Calculated properties

r2SCAN+U run on monoclinic Ti3Fe7O15 in Cc finished: nearest-neighbour bond length d(Ti–O) = 1.82 Å, nearest-neighbour bond length d(Fe–O) = 1.93 Å
DFT-r2SCAN run on trigonal Zr3Ge2Sn in P3m1 finished: heat of formation = 0.07 eV atom⁻¹
DFT-r2SCAN run on rhombohedral Al7Ca2 in R-3m finished: Ca 3d PDOS at EF (states/eV/Ca atom) = 0.36, Al 3p PDOS at EF (states/eV/Al atom) = 0.29
DFT-HSE06 run on monoclinic HfO2, complex of a strontium dopant on a hafnium site and a carbon dopant on an oxygen site (Sr_Hf–C_O) (remark: the host may rearrange around Sr_Hf(0)) finished: binding energy Eb (neutral defects, positive if bound) = 5.07 eV
r2SCAN+U+rVV10 run on trigonal SnMn2Cl6 in P-31m finished: size of the spin moment per manganese atom with spin-orbit interaction included = 4.49 Bohr magnetons
r2SCAN+rVV10 shifted to the HSE06 gap run on monoclinic C15H16Cl4S2Sn in C2/c finished: nb(589 nm) = 1.81, n(589 nm) at 35° from the a axis = 1.90, refractive index (589 nm, 38° from c) = 2.25
PBEsol + SOC run on cubic Pt7Sb in Fm-3m finished: transition temperature Tc calculated with μ* set to 0.10 = 0.84 K, transition temperature Tc calculated with μ* set to 0.16 = 0.20 K
DFT-r2SCAN run on orthorhombic Ni3Sr2Ge5 in Ibam finished: heat of formation = -0.47 eV atom⁻¹
r2SCAN + SOC run on tetragonal WSrO4 in P4/nbm, negative charge carriers (e⁻) finished: Seebeck coefficient S at room temperature and doping concentration 1e+18 cm⁻³ = -542 μV/K, Seebeck coefficient S at room temperature and doping concentration 1e+19 cm⁻³ = -345 μV/K, Seebeck coefficient S at room temperature and doping concentration 1e+20 cm⁻³ = -161 μV/K, Seebeck coefficient S at room temperature and doping concentration 1e+21 cm⁻³ = -50 μV/K
r2SCAN + SOC run on tetragonal GaLaO3 in I4/mcm, p-type transport finished: Seebeck coefficient S at room temperature and doping concentration 1e+18 cm⁻³ = 561 μV/K, Seebeck coefficient S at room temperature and doping concentration 1e+19 cm⁻³ = 367 μV/K, Seebeck coefficient S at room temperature and doping concentration 1e+20 cm⁻³ = 206 μV/K, Seebeck coefficient S at room temperature and doping concentration 1e+21 cm⁻³ = 161 μV/K
DFT-r2SCAN run on tetragonal Ga2CuRh4Mg in P4/mmm finished: EFG Vzz (Cu) = 0.38 ×10²¹ V/m², EFG asymmetry (Cu) = 0.00, Cu quadrupolar coupling magnitude = 2.04 MHz, highest ν_NQR(Cu) = 1.02 MHz
r2SCAN+rVV10 run on monoclinic BaSe2 in C2/c finished: mean onsite force constant of the barium atoms = 69 N/m, mean onsite force constant of the selenium atoms = 83 N/m
r2SCAN + SOC run on hexagonal PdSmAs in P63mc, p-type transport (remark: The undoped crystal's own electrons and holes change the coefficient by 10 μV/K or more up to 10²⁰ per cm³ at 300 K, up to 10²⁰ at 600 K and up to 10²¹ at 900 K, and the second set's often at heavier doping and lower temperature too. Those values, of which some even have their sign reversed, hang on the overlap, and on giving electrons and holes the same relaxation time. r2SCAN can close a real gap. In the DFT code and without spin-orbit coupling, HSE06 gives these bands no gap) finished: Seebeck coefficient S at T = 600 K and doping concentration 1e+18 cm⁻³ = -12 μV/K, Seebeck coefficient S at T = 600 K and doping concentration 1e+19 cm⁻³ = -12 μV/K, Seebeck coefficient S at T = 600 K and doping concentration 1e+20 cm⁻³ = -6 μV/K, Seebeck coefficient S at T = 600 K and doping concentration 1e+21 cm⁻³ = 30 μV/K
r2SCAN+rVV10 run on KAgSnBr6 in P-31c finished: convex hull distance ΔE_hull = 50 meV per atom, cohesive energy = 2.77 eV atom⁻¹, density ρ = 4.16 g/cm3, formation energy per atom including spin-orbit coupling = -0.938 eV atom⁻¹
r2SCAN+U shifted to the HSE06 gap run on tetragonal MoHfO4 in I41/amd finished: refractive index for 589 nm light polarised normal to the c axis = 2.47, real part of the refractive index for E ∥ c at 589 nm = 2.49
PET-OMat-S (machine-learned potential) run on monoclinic Al3GaAs2PSb in Cm finished: modulus of rigidity (Hill average) = 36.77 GPa, VRH-averaged elastic modulus E = 92.25 GPa, Γ-point frequency of the computational cell's topmost phonon branch = 373.3 cm^-1, mixing enthalpy with respect to R3m GaAl3P3Sb and R3m GaAl3As3Sb = 2.762 meV per atom, Poisson's ratio (Hill) = 0.254, Vickers hardness (empirical model) = 5.553 GPa
DFT-r2SCAN run on monoclinic Pt2PdCa8 in Cm finished: unscreened plasma frequency = 2.38 eV, RMS Fermi velocity = 3.98 ×10⁵ m/s, resistivity–mean free path product (ρλ) = 36.2 ×10⁻¹⁶ Ω m², minimum plasma frequency = 2.13 eV, highest plasma frequency ωp in any direction = 2.63 eV, product of resistivity and electron mean free path along the most favourable axis = 28.4 ×10⁻¹⁶ Ω m²
DFT-r2SCAN run on tetragonal Ir2FeTi in P4/mmm finished: EFG Vzz (Ti) = -1.22 ×10²¹ V/m², EFG asymmetry (Ti) = 0.00, Ti quadrupolar coupling magnitude = 7.27 MHz, highest ν_NQR(Ti) = 1.56 MHz, EFG Vzz (Fe) = 2.30 ×10²¹ V/m², EFG asymmetry (Fe) = 0.00
r2SCAN+rVV10 run on Al(111)/AlF3(01−12) interface finished: interface distance d_int = 1.78 Å
r2SCAN + SOC run on monoclinic Be2Ge2As3P in C2, p-type transport (remark: The undoped crystal's own electrons and holes change the coefficient by 10 μV/K or more up to 10¹⁸ per cm³ at 900 K, and the second set's often at heavier doping and lower temperature too. Those values hang on the gap, and on giving electrons and holes the same relaxation time. r2SCAN usually makes a gap too narrow. HSE06 gives these bands a gap of 1.24 eV) finished: maximum PF/τ at room temperature = 8.7 ×10¹⁰ W/(m K² s), maximum PF/τ at 600 K = 31 ×10¹⁰ W/(m K² s), maximum PF/τ at 900 K = 60 ×10¹⁰ W/(m K² s)
DFT-r2SCAN run on Ta3VGa2C2 in P3m1 finished: heat of formation = -0.57 eV atom⁻¹
a learned potential, on a structure that the potential relaxed and DFT didn't run on trigonal SnGaInTa4C2 in P3m1 finished: mean atomic volume of the structure optimised with a machine-learned potential and not with DFT = 15.83 Å^3/atom, MLFF formation energy E_form of the MLFF-optimised structure without DFT re-optimisation = -0.488 eV atom⁻¹, ΔE_MLIP vs. competing phases (MLIP-relaxed, not DFT-relaxed) = 29 meV per atom
r2SCAN+rVV10 with HSE06 band edges run on orthorhombic Ga2BaSe4 in Cccm, selenium self-interstitial (Se_i), in the growth that favours it most finished: defect formation energy E^f for a mid-gap Fermi level = 0.85 eV
DFT-r2SCAN run on Y2FeRh2Ir2B4 in Fmmm finished: L* = 78, CIELAB a* = 0.00, CIELAB b* = 8, C* value in CIELAB color space = 8